DFT results

Formula & Space group & Case & Theory & Remark & Result \\
\hline
KBa3BiO6 & R-3c & - & r2SCAN & - & E$_{f}$ -2.25 eV/atom \\
K2Cd(SeO3)2 & R-3m & Cl on O's site & r²SCAN with HSE06 band edges & - & ε(+1/0) − E$_{v}$ 2.44 eV; donor ionization energy (+1/0) 3.02 eV; acceptor ionization energy (0/−1) 3.46 eV; E$_{c}$ − ε(0/−1) 2.00 eV \\
Pt$_{13}$V$_{8}$O$_{42}$ & C2/m, no. 12 & - & r²SCAN+U & the magnetic order is undecided & net spin moment 0.06 μ_B/atom \\
niobium trisulphide-I & P-1, no. 2 & positive charge carriers (holes) & HSE06 with spin–orbit coupling & - & Seebeck coefficient at 300 K and a carrier concentration of 1e+18 cm⁻³ 680 μV K⁻¹; Seebeck coefficient at 300 K and a carrier concentration of 1e+19 cm⁻³ 482 μV K⁻¹; Seebeck coefficient at 300 K and a carrier concentration of 1e+20 cm⁻³ 285 μV K⁻¹; Seebeck coefficient at 300 K and a carrier concentration of 1e+21 cm⁻³ 99 μV K⁻¹ \\
film of ytterbium(111) [Fm-3m] on GST(0001) [P-3m1] & - & - & r²SCAN+rVV10 & - & shortest interatomic distance across the interface 2.99 Å; dipole-induced potential shift at the interface -1.13 eV \\
CsRbCdSnCl$_{6}$ & R3, no. 146 & - & AM05 & - & hole eff. mass (directional harmonic avg.) 0.660 mₑ \\
Sr$_{4}$O(SeO$_{3}$)Se$_{2}$ & Pm, no. 6 & - & r²SCAN shifted to the HSE06 gap & - & direct absorption onset at α = 1 μm⁻¹ 3.72 eV; computed offset of the absorption onset above the band gap 0.37 eV; direct absorption onset at α = 10 μm⁻¹ 4.07 eV; direct optical absorption coefficient α at λ = 589 nm 0.00 per μm; photovoltaic efficiency limit of a 0.5 μm film from direct optical transitions 0.8 % \\
Ce3CdAlS7 & P63 & - & r2SCAN & - & EFG V$_{zz}$ (Cd) 1.33 ×10²¹ V/m²; EFG asymmetry parameter η at the Cd site 0.00; EFG V$_{zz}$ (Al) -0.33 ×10²¹ V/m²; EFG asymmetry parameter η at the Al site 0.00; magnitude of the Al quadrupole coupling constant 1.16 MHz; highest-frequency Al NQR line 0.349 MHz \\
CePaN2Te & I4mm & - & r2SCAN & - & per-atom electron population of the occupied Ce(5d) states 1.5; occupied Ce 5d band centre relative to the VBM -3.94 eV; per-atom electron population of the occupied Ce(4f) states 1.2; occupied Ce 4f band centre relative to the VBM -0.54 eV; per-atom electron population of the occupied Pa(6d) states 2.0; occupied Pa 6d band centre relative to the VBM -4.40 eV \\
AgZnScF$_{6}$ (0001) & P-31c, no. 163 & outermost layer a half-occupied layer of Ag, subsurface 3 F, from the bulk band edges & HSE06 & - & E$_{vac}$ − E$_{CBM}$ 2.86 eV \\
Sr8In2Ge & C2/m & - & r2SCAN & - & volume 39.7 A^3/atom \\
BaMg$_{2}$GaGe & I4mm, no. 107 & - & r2SCAN & - & Drude plasma frequency 3.73 eV; root mean square (RMS) electron velocity on the Fermi surface 6.71 ×10⁵ m/s; product of electrical resistivity ρ and carrier mean free path λ 24.6 ×10⁻¹⁶ Ω m²; minimum plasma frequency 2.77 eV; maximum plasma energy ħω_p 4.12 eV; best-axis ρλ 21.0 ×10⁻¹⁶ Ω m² \\
C$_{6}$H$_{6}$O$_{4}$ & P2$_{1}$, no. 4 & P = 2 GPa & r²SCAN+D3(BJ)-ATM & - & computed E$_{g}$^dir 3.497 eV \\
La$_{2}$AlSn$_{2}$ & Immm, no. 71 & - & r2SCAN & - & imaginary part of the dielectric constant due to interband transitions at 0.5 eV 32; imaginary part of the dielectric constant due to interband transitions at 0.75 eV 25; imaginary part of the dielectric constant due to interband transitions at 1 eV 24; imaginary part of the dielectric constant due to interband transitions at 1.25 eV 22; imaginary part of the dielectric constant due to interband transitions at 1.5 eV 23; imaginary part of the dielectric constant due to interband transitions at 2 eV 20 \\
Mn3Ir & P63/mmc & (10-10) surface, ending in 2 Mn over MnIr & r2SCAN & - & outward relaxation of surface Mn atoms relative to the slab center -0.02 Å \\
SrCa$_{6}$Pd$_{3}$O$_{12}$ & P1, no. 1 & - & r2SCAN & - & computed E$_{g}$ (direct) 1.93 eV \\
VRhPt$_{6}$ & P4/mmm, no. 123 & - & r2SCAN & - & computed E$_{g}$ 0.00 eV \\
HfMoAs & P31m & - & BEEF-vdW & - & D(E) averaged from about 0.4 eV below to about 0.4 eV above E$_{F}$ 0.448 states/eV per atom \\
BaInSb & Pnma, no. 62 & - & r²SCAN+rVV10 & - & EFG V$_{zz}$ (Ba) 6.96 ×10²¹ V/m²; EFG asymmetry parameter η at the Ba site 0.09; magnitude of the Ba quadrupole coupling constant 39.7 MHz; highest-frequency Ba NQR line 19.9 MHz; EFG V$_{zz}$ (In) 9.90 ×10²¹ V/m²; EFG asymmetry parameter η at the In site 0.36 \\
BeB2C2 & Pnnm & - & PBEsol & without LO-TO splitting & highest-frequency Γ mode without LO–TO splitting 1235 1/cm \\
MgGaAlTe$_{4}$ & I-4, no. 82 & - & r²SCAN+rVV10 & - & electron density-of-states effective mass 0.36 mₑ; effective density of states in the conduction band at 300 K 5.5e+18 cm⁻³; ΔE to next CB 0.83 eV; hole eff. mass 0.92 mₑ; m*$_{DOS}$,h 2.8 mₑ; N$_{V}$ (300 K) 1.2e+20 cm⁻³ \\
ZnGaVO$_{4}$ & C2/m, no. 12 & - & r²SCAN+U & - & Zn root mean square displacement (1D RMSD) at 298 K 0.072 Å; Ga root mean square displacement (1D RMSD) at 298 K 0.064 Å; V root mean square displacement (1D RMSD) at 298 K 0.061 Å; O root mean square displacement (1D RMSD) at 298 K 0.070 Å \\
Li$_{2}$B$_{6}$O$_{9}$F$_{2}$ & Cc, no. 9 & - & r2SCAN & - & single-crystal elastic constant C44 18.4 GPa; single-crystal elastic constant C55 19.6 GPa; single-crystal elastic constant C66 36.4 GPa; single-crystal elastic constant C15 11.7 GPa; single-crystal elastic constant C25 13.0 GPa; single-crystal elastic constant C35 22.8 GPa \\
RuAgF6 & P-31c & - & HSE06 & - & maximum atom-resolved spin moment 1.899 Bohr magnetons \\